First-principles data

When TiZrSi (Fmmm) (partner: Zn(0001)) is calculated with r2SCAN+rVV10, the r2SCAN+rVV10 work of adhesion W<sub>ad</sub> with Zn(0001) is 3.23 J m⁻² and the wetting ratio with the zinc (0001) surface calculated using r2SCAN with the rVV10 van der Waals correction is 2.72.